DFT results

PaS5Tl5 [C2/m] was studied in r2SCAN+rVV10, where its calculated direct gap E_g^dir equals 1.59 eV and its calculated band gap with SOC equals 1.32 eV.